Computed values

According to r²SCAN+rVV10 with HSE06 band edges, Pm-3n V3Sn(110) on Pm-3m SrTiO3(110) (remark: this method failed a lab check: a barrier's change between two metals on one substrate) has an electron barrier height of 0.09 eV and a hole barrier height of 3.25 eV. At the r²SCAN with HSE06 band edges level, Pt5Ga3 on AlGaN2(000-1) (remark: this method failed its lab check) shows an electron barrier height of 2.32 eV and a hole barrier height of 1.87 eV. According to r²SCAN with HSE06 band edges, the AlN(101̄0)–Pd₂As interface (remark: this method failed its lab check) has an electron barrier height of 3.21 eV and a hole barrier height of 2.40 eV. At the r²SCAN with hybrid band edges level, amorphous Sr₀.₇Hf₀.₃O₁.₃/Si (remark: a learned potential made the glass; this method failed its lab check) shows a conduction band discontinuity (insulator relative to the semiconductor) of 1.361 eV and a valence band discontinuity (barrier for holes) of 2.845 eV. At the r²SCAN with HSE06 band edges level, the Ga₂AsSb(110)–V₅Si₃ interface (remark: this method failed its lab check) shows an electron barrier height of 0.02 eV and a hole barrier height of 0.39 eV. At the r²SCAN+rVV10 with HSE06 band edges level, 1L MoSi₂N₄ contacted by Ru(112̄0) (remark: this method failed a lab check: a barrier's change between two contacts, against spectra) shows an electron barrier height of 0.076 eV and a hole barrier height of 2.301 eV. According to r²SCAN+rVV10 with HSE06 band edges, 1L MoS₂ contacted by ZrN(100) (remark: this method failed a lab check: a barrier's change between two contacts, against spectra) has an electron barrier height of 0.224 eV and a hole barrier height of 1.85 eV. At the r²SCAN with HSE06 band edges level, the SiGe(100)–ScCo interface (remark: this method failed its lab check) shows an electron barrier height of 0.34 eV and a hole barrier height of 0.70 eV. According to r²SCAN with HSE06 band edges, the diamond(111)–Ga interface (remark: this method failed its lab check) has an electron barrier height of 4.34 eV and a hole barrier height of 0.95 eV. At the HSE06 hybrid DFT level, O as an interstitial at the interface of C54-TiSi2(311) on Si(111) (1.3×10¹⁴ per cm²) (remark: an idealized interface; the same calculation in r2SCAN failed its lab check) shows a Schottky barrier height for electrons of 0.33 eV and a ΦBp of 0.82 eV. At the r²SCAN+rVV10 with HSE06 band edges level, orthorhombic RuB₂(001) on a rhombohedral MoS₂(0001) substrate (remark: this method failed a lab check: a barrier's change between two metals on one substrate) shows an electron barrier height of 0.384 eV and a hole barrier height of 1.03 eV. At the r²SCAN+rVV10 with HSE06 band edges level, orthorhombic CrB(010) on a monoclinic Ta₂O₅(100) substrate (remark: this method failed a lab check: a barrier's change between two metals on one substrate) shows an electron barrier height of 1.83 eV and a hole barrier height of 2.85 eV. At the r²SCAN with HSE06 band edges level, Pd on InGaP2(110) (remark: this method failed a lab check: a barrier's change between two contacts on one III–V crystal; this method failed a lab check: a barrier's change between two nitrides or other such compounds on Si or Ge) shows an electron barrier height of 0.954 eV and a hole barrier height of 0.779 eV. At the r²SCAN+rVV10 with HSE06 band edges level, a TiN(001)/wurtzite-type GaN(112̄0) stack shows an electron barrier height of 0.79 eV. Experiment gives TiN on GaN a Schottky barrier for electrons of 0.46 eV (single crystal, (0001) face, 273 K, n-type, sputtered contact film also contains alpha-Ti, current-voltage). According to r²SCAN with HSE06 band edges, the diamond(110)–TaB₂ interface (remark: this method failed its lab check) has an electron barrier height of 4.40 eV and a hole barrier height of 0.90 eV. At the r²SCAN with HSE06 band edges level, the GaP(100)–Ag interface (remark: this method failed a lab check: a barrier's change between two contacts on one III–V crystal; this method failed a lab check: a barrier's change between two nitrides or other such compounds on Si or Ge) shows an electron barrier height of 1.43 eV and a hole barrier height of 0.81 eV. Experimentally, Ag on GaP has a Schottky barrier for electrons of 1.2 eV (300 K, n-type; average where reported values spread). According to r²SCAN with HSE06 band edges, the β-Ga₂O₃(001)–Ti₅Te₄ interface (remark: this method failed its lab check) has an electron barrier height of 0.06 eV and a hole barrier height of 4.12 eV. According to r²SCAN with HSE06 band edges, Eu on GaP(110) (remark: this method failed a lab check: a barrier's change between two contacts on one III–V crystal; this method failed a lab check: a barrier's change between two nitrides or other such compounds on Si or Ge) has an electron barrier height of 1.20 eV and a hole barrier height of 1.03 eV. At the r²SCAN+rVV10 with HSE06 band edges level, 1L antimonene contacted by Nb₂CS₂ (remark: this method failed a lab check: a barrier's change between two contacts, against spectra) shows an electron barrier height of 1.597 eV and a hole barrier height of -0.128 eV. According to r²SCAN with HSE06 band edges, the ZnO(0001̄)–MgIn interface (remark: this method failed its lab check) has an electron barrier height of 0.16 eV and a hole barrier height of 2.34 eV. According to r²SCAN with HSE06 band edges, the InGaAs₂(110)–Yb interface (remark: this method failed a lab check: a barrier's change between two contacts on one III–V crystal; this method failed a lab check: a barrier's change between two nitrides or other such compounds on Si or Ge) has an electron barrier height of 0.03 eV and a hole barrier height of 0.49 eV. At the r²SCAN with HSE06 band edges level, the InAlP₂(001)–Na interface (remark: this method failed a lab check: a barrier's change between two contacts on one III–V crystal; this method failed a lab check: a barrier's change between two nitrides or other such compounds on Si or Ge) shows an electron barrier height of 0.941 eV and a hole barrier height of 1.29 eV. According to r²SCAN with HSE06 band edges, the diamond(111)–MgAg interface (remark: this method failed its lab check) has an electron barrier height of 4.30 eV and a hole barrier height of 1.00 eV. According to r²SCAN+rVV10 with HSE06 band edges, 1L SnSe contacted by NbN(100) (remark: the sheet didn't stay whole; this method failed a lab check: a barrier's change between two contacts, against spectra) has an electron barrier height of 0.200 eV and a hole barrier height of 1.35 eV. According to r²SCAN+rVV10 with HSE06 band edges, Pnma Nb2C(011) on I-42d CdGeAs2(100) (remark: this method failed a lab check: a barrier's change between two metals on one substrate) has an electron barrier height of 0.13 eV and a hole barrier height of 0.33 eV. At the r²SCAN+rVV10 with HSE06 band edges level, a Nb(110)/fluorite-type CeO₂(111) stack shows an electron barrier height of 0.67 eV. According to r²SCAN with HSE06 band edges, the 3C-SiC(110)–Ca interface (remark: this method failed its lab check) has an electron barrier height of 0.62 eV and a hole barrier height of 1.60 eV. At the r²SCAN+rVV10 with HSE06 band edges level, P-3m1 NiTe2(0001) on P63mc ZnO(0001)A (remark: this method failed a lab check: a barrier's change between two metals on one substrate) shows an electron barrier height of 0.133 eV and a hole barrier height of 2.39 eV. According to r²SCAN+rVV10 with HSE06 band edges, hexagonal ScB₂(0001) on a monoclinic ZnAs₂(010) substrate (remark: this method failed a lab check: a barrier's change between two metals on one substrate) has an electron barrier height of 0.54 eV and a hole barrier height of 0.34 eV. At the r²SCAN+rVV10 with HSE06 band edges level, tetragonal TiAl(110) on a cubic CaS(100) substrate (remark: this method failed a lab check: a barrier's change between two metals on one substrate) shows an electron barrier height of 0.716 eV and a hole barrier height of 2.68 eV. At the r²SCAN with HSE06 band edges level, the Ge(100)–PtZn interface (remark: this method failed its lab check) shows an electron barrier height of 0.53 eV and a hole barrier height of 0.12 eV. According to r²SCAN+rVV10 with HSE06 band edges, W(110) on La2SiO5(100) (X1 oxyorthosilicate structure) has an electron barrier height of 2.28 eV.